Calculated properties

We ran AK13 on C6H6In2F2O4 [P-1, #2] (under 1 GPa) and found that its m_e* is 1.49 m0.

When C16H16Cl2N4 [P-1, #2] is calculated with r2SCAN+rVV10, the m_e* is 6.10 m0.